DFT results

1. Bi2S6O21 [P-1], Mg on Bi's site, site 2i at 0.34 0.41 0.72, in the growth that favours it most: r²SCAN+rVV10 with HSE06 band edges (remark: further charges may be stable) formation energy for EF in the middle of the band gap 0.34 eV
2. SrS3 [Aea2], interstitial H, in the growth that favours it most: r²SCAN+rVV10 with HSE06 band edges formation energy for EF in the middle of the band gap 0.56 eV
3. Al2 Mg1 Se4 [R-3m, #166], Sm-on-Mg substitution, in the growth limit that most favours this defect: r²SCAN+rVV10 with HSE06 band edges (remark: further charges may be stable) formation energy for EF in the middle of the band gap 0.34 eV
4. As1 Ba1 Li1 [P-6m2, #187], missing Li atom, in the growth limit that most favours this defect: r²SCAN+rVV10 with HSE06 band edges (remark: further charges may be stable) formation energy for EF in the middle of the band gap 0.64 eV
5. B2 Ba1 Hf1 O6 [R-3c, #167], missing O atom, in the growth limit that most favours this defect: r²SCAN with HSE06 band edges (remark: further charges may be stable) formation energy for EF in the middle of the band gap 1.44 eV
6. Ag8GeS6 [Pna21], Al on Ge's site, in the growth that favours it most: r²SCAN with HSE06 band edges formation energy for EF in the middle of the band gap 0.16 eV
7. olivine-type Mg2SiS4 [Pnma], interstitial S, in the growth that favours it most: r²SCAN with HSE06 band edges formation energy for EF in the middle of the band gap 1.60 eV
8. Al1 As2 K3 [P-1, #2], C-on-As substitution, Wyckoff position 2i (0.37, 0.28, 0.65), at the chemical potential limit that most favours the defect: r²SCAN+rVV10 with HSE06 band edges (remark: further charges may be stable) formation energy for EF in the middle of the band gap 2.80 eV
9. Cd1 N3 O6 Tl1 [R3, #146], Cd on the Tl site, Δμ from equilibrium with the host's decomposition products: r²SCAN with HSE06 band edges formation energy for EF in the middle of the band gap 1.65 eV
10. Al1 In1 N2 [I-42d, #122], Ni-on-In substitution, Δμ from equilibrium with the host's decomposition products: r²SCAN with HSE06 band edges formation energy for EF in the middle of the band gap 2.75 eV
11. Cd1 Te2 Zn1 [P-4m2, #115], Te on the Cd site, in the growth limit that most favours this defect: r²SCAN+rVV10 with HSE06 band edges formation energy for EF in the middle of the band gap 1.56 eV
12. alpha-gallium fluoride, Cu in an interstitial position, in the growth limit that most favours this defect: r²SCAN with HSE06 band edges (remark: further charges may be stable) formation energy for EF in the middle of the band gap 0.54 eV
13. Cd1 Hg1 O2 [C2/m, #12], H in an interstitial position, Δμ from equilibrium with the host's decomposition products: r²SCAN with HSE06 band edges (remark: The perfect crystal gains by a distortion that a defect or a carrier set off in another calculation, so it is probably unstable at 0 K, and these numbers are for the undistorted form) formation energy for EF in the middle of the band gap 0.44 eV
14. Al4 In1 Sb5 [Imm2, #44], Mg-on-Al substitution, defect at 4d (0, 0.2, 0.0), synthesis conditions under which it forms most readily: r²SCAN+rVV10 with HSE06 band edges formation energy for EF in the middle of the band gap 0.05 eV
15. Ag1 La3 Se7 Si1 [P63, #173], La on the Ag site, in the growth limit that most favours this defect: r²SCAN with HSE06 band edges (remark: further charges may be stable) formation energy for EF in the middle of the band gap 1.83 eV
16. Al3 Ga1 N4 [Pmn21, #31], Fe-on-Ga substitution, in the growth limit that most favours this defect: r²SCAN with HSE06 band edges formation energy for EF in the middle of the band gap 1.39 eV